Calculated properties

Q: What does DFT-PBEsol give for Bi₂ScSbS₆ in P1?
A: The cell volume per atom is 25 Å³/atom.

Q: What does DFT-r2SCAN give for CaRhN in P4/mmm?
A: The cell volume per atom is 16 Å³/atom.

Task: estimate the HSEsol result for MoSn₂O₆ in P4₂/mnm.
Answer: cell volume per atom 12 Å³/atom

Task: estimate the DFT-r2SCAN result for Pb₂LaNaO₆ in P4/mmm.
Answer: cell volume per atom 15 Å³/atom